| crystal | space group | functional | result |
|---|---|---|---|
| TiVCr | Imma | r2SCAN | unit cell volume (Z = 4) 167.8 Å³ |
| Pb2Sn2ZnTe5 | P3m1, no. 156 | HSE06 | unit-cell volume 332.9 Å³; number of formula units Z 1 |
| Ga3AlAs4 | Fmm2 | PBEsol | conventional cell volume (32 atoms) 736.4 Å³; volume per atom 23.01 Å³ |
| NiCu3 | P4/mmm | r2SCAN | unit cell volume (4 atoms) 44.54 Å³ |
| K2Mo2O5(C2O4)2·2H2O | P21/c, no. 14 | r2SCAN+U+rVV10 | cell volume 674.5 Å³; number of formula units Z 2 |
| Ta2Co12AlGa | I4/mmm, no. 139 | PBEsol | unit cell volume 361.4 Å³; number of formula units Z 2; volume per atom 11.29 Å³ |
| Mg3CdSe4 | P-43m | r2SCAN+D3(BJ)-ATM | volume of the unit cell (8 atoms) 212.4 Å³; volume per atom 26.55 Å³ |
| NbRh2B2 | Cc, no. 9 | r2SCAN | cell volume (Z = 4) 226.2 Å³ |
| LaScAl2O6 | I-42m, no. 121 | PBEsol | cell volume (Z = 2) 201.3 Å³ |
| SrGaSi | P-6m2, no. 187 | PBEsol | unit cell volume 69.54 Å³; number of formula units Z 1; volume per atom 23.18 Å³ |
| Pb2SnZr3O9 | P-3m1, no. 164 | r2SCAN | unit cell volume 217.4 Å³; number of atoms in the cell 15 |
| Sb2POF | P4/nmm | LDA | volume of the conventional unit cell 168.3 Å³; number of atoms in the cell 10 |
| Rb2AgHoF6 | I4/m, no. 87 | PBEsol | unit cell volume 362.8 Å³; number of formula units Z 2 |
| IrCu3 | Pm-3m, no. 221 | r2SCAN | unit cell volume (Z = 1) 48.90 Å³; volume per atom 12.23 Å³ |
| FeCoPd2 | I-4m2, no. 119 | EAM (force field) | unit cell volume (Z = 2) 105.9 Å³ |
| Ba3ZrTi2O9 | Cmm2, no. 35 | PBEsol | conventional cell volume 401.4 Å³; number of atoms in the cell 30 |